DFT results

We ran r²SCAN on tetragonal intermetallic NiPd₆Ag (P4/mmm, no. 123) and found that its fractional change in magnetic moment per fractional change in volume is 1.09 and its bulk modulus is 170 GPa.
We ran r²SCAN on tetragonal intermetallic Nb₈Co (I4/mmm, no. 139) and found that its fractional change in magnetic moment per fractional change in volume is 2.01 and its bulk modulus is 177 GPa.
When tetragonal intermetallic MnFe₃Pd₁₂ (P4/mmm, no. 123) is calculated with r²SCAN, the fractional change in magnetic moment per fractional change in volume is 0.14 and the bulk modulus is 181 GPa.
When monoclinic Ag(O₂)F (P2₁, no. 4) is calculated with r2SCAN+rVV10, the fractional change in magnetic moment per fractional change in volume is 1.34 and the bulk modulus is 32.2 GPa.